## CHBNF3 in Pnma
HSE06+D3 results
E_form: -1.60 eV per atom

## YPt2Ge in Cmcm
r2SCAN results
volume-specific absorption cross-section σ_abs/V of a small sphere in H₂O (400–700 nm): 12 μm²/μm³
volume-specific absorption cross-section σ_abs/V of a small sphere in H₂O (700–1350 nm): 5.5 μm²/μm³

## AlCrNbO6 (aluminum chromium niobium oxide) in P42nm
r²SCAN with spin–orbit coupling results
magnetocrystalline anisotropy constant: 0.097 MJ/m³
anisotropy energy E_ani: 0.054 meV per magnetic atom
anisotropy field: 0.94 T
κ (magnetic hardness): 1.35
theoretical limit of the magnetic energy product (BH)_max: 13 kJ/m³
spin magnetisation: 0.26 T

## Sr6ZrO8 (strontium zirconium oxide) in Fm-3m, point defect Al_Zr, in the growth that favours it most
r²SCAN with HSE06 band edges results
remark: further charges may be stable
charge-state +1 formation energy (EF at the VB maximum): 1.81 eV
charge-state 0 formation energy (EF at the VB maximum): 2.50 eV
charge-state -1 formation energy (EF at the VB maximum): 4.14 eV

## La2Ta3O8S2 in Pnnm
HSE06 results
calculated energy gap: 1.82 eV

## Ca-Ir-In-Ga compound CaIrIn2Ga2 in Pmma, (001) facet, Ca termination above 2 In
r2SCAN results
work function φ: 3.47 eV

## Co-Ni-Pd compound CoNi3Pd2 in P3m1, on the lattice of CoNi3Cu2
LDA results
density of states N(E) averaged over approximately EF ± 0.2 eV: 1.303 states/eV per atom
degree of spin polarisation around EF: -51.94 %
largest on-site spin moment: 1.564 μB

## MoVN (molybdenum vanadium nitride) in P3m1
PBEsol results
density of states N(E) averaged over approximately EF ± 0.2 eV: 0.684 states/eV per atom
average electron speed at the Fermi level: 4.735 10⁵ m/s
free-carrier plasma energy averaged over all directions: 6.235 eV
ħω_p,ab: 5.938 eV
intraband plasma frequency ωp (E ∥ c): 6.790 eV
direction-averaged ρλ: 6.533 10⁻¹⁶ Ω m²

## IrPt3Si4 (iridium platinum silicide) in Pm
r2SCAN results
DOS(EF): 0.22 per eV per atom

## Sr-Pd-Al compound Sr2PdAl2 in C2/c, (110) facet
r2SCAN results
work function φ: 2.54 eV

## K3NaCu2F9 (potassium sodium copper fluoride) in P-3m1
r2SCAN results
E_form: -2.52 eV per atom

## NiIr2 in Immm
r2SCAN results
(1/ρ)(dρ/dT) at 300 K: 0.36 % per K
volume resistivity at 77 K: 1.6 μΩ-cm
resistivity of a 8 nm nanowire along the most favorable of the three axes at 300 K: 15 μΩ-cm
current-weighted electron mean free path at 300 K: 5.9 nm
Drude lifetime τD at T = 300 K: 11 fs
Wiedemann–Franz estimate of κe at T = 300 K: 67 W m⁻¹ K⁻¹

## Sr-Ag-In compound SrAg3In in Cm
r2SCAN results
volume-specific absorption cross-section σ_abs/V of a small sphere in H₂O (400–700 nm): 25 μm²/μm³
volume-specific absorption cross-section σ_abs/V of a small sphere in H₂O (700–1350 nm): 4.0 μm²/μm³

## YPo in Fm-3m
PBEsol+SOC results
density of states N(E) averaged over approximately EF ± 0.2 eV: 0.658 states/eV per atom
average electron speed at the Fermi level: 6.928 10⁵ m/s

## InAlWO6 (indium aluminum tungsten oxide) in P-31c, +3% biaxial strain in the (0001) plane
PBEsol results
volume: 11.3 A^3/atom

## amorphous 69.8ZrO2·16.3Al2O3·14HfO2
r2SCAN results
remark: a learned potential made the glass
static relative permittivity: 20.225

## ordered Mg0.2Cd0.8S in R3m
r²SCAN+rVV10 results
shortest Mg–S distance: 2.44 Å
shortest Cd–S distance: 2.53 Å

## Rh-Ir-Pt compound Rh5Ir4Pt in P4/mmm
r2SCAN results
maximum ρλ over the transport axes: 6.81 ×10⁻¹⁶ Ω m²

## magnesium gallium selenide (MgGa2Se4) in P-42m
r2SCAN results
volume: 25.4 A^3/atom

## CsMoBr6 (cesium molybdenum bromide) in C2/c
r²SCAN+U+rVV10 results
Mo local moment: 1.10 μB

## Ti2AuC (titanium gold carbide) in R-3m
r2SCAN results
calculated energy gap: 0.00 eV

## chromium phosphide (CrP) in P63/mmc
HSE06 results
density of states N(E) averaged over approximately EF ± 0.4 eV: 0.303 states/eV per atom

## Co-Ir-In compound CoIrIn4 in I422
MACE-MPA-0 (machine-learned potential) results
energy of mixing ΔE_mix (reference states: IrIn2 and CoIn2, both in space group I4/mcm): -7.222 meV atom⁻¹

## Mg2AgAlSe4 in I-42m, +1.6% biaxial strain in the (001) plane
PBEsol results
calculated min. direct gap: 1.669 eV

## MnCrCl6 in C2
HSE06 results
calculated Eg (direct): 1.64 eV

## TlTaV2O8 in Pnma
r2SCAN results
shortest V–O distance: 1.61 Å
shortest Ta–O distance: 1.96 Å
shortest Tl–O distance: 2.67 Å

## BiSb3O9 in P21/m
r²SCAN shifted to the HSE06 gap results
energy at which direct absorption first reaches 1 per micrometre: 4.07 eV
calculated absorption onset relative to the band gap: 0.39 eV
energy at which direct absorption first reaches 10 per micrometre: 4.30 eV
direct optical absorption coefficient α at λ = 589 nm: 0.00 per μm
photovoltaic efficiency limit of a 0.5 μm film from direct optical transitions: 0.1 %

## MgAu2SnSe3Te in Cm
HSE06 results
E_form: -0.42 eV per atom

## Li5Ni4AlO10 (lithium nickel aluminum oxide) in P1
r²SCAN+U results
hole effective mass at 13° from the a axis: 1.2 m0
hole effective mass at 13° from the b axis: 3.5 m0

## KCeBr5 (potassium cerium bromide) in C2/c
HSE06 results
calculated energy gap: 2.24 eV

## CsPd(SO4)2 in P-1
HSE06 results
largest sphere-integrated Pd moment magnitude: 0.44 μB

## 3C-gallium phosphide, O_P–Va_P pair
r2SCAN results
remark: the host may rearrange around O_P–v_P(+2); O_P–v_P can rearrange into a lower defect
metastable trap level Et − Ev (+/2+): 0.38 eV